DFT results

Q: What does r2SCAN give for cubic HfZn₅ (space group F4̄3m, cubic) (no spin)?
A: The mass density is 9.05 g/cm3, the cohesive energy of the solid is 2.27 eV per atom and the Fermi-level density of states is 0.38 per eV per atom.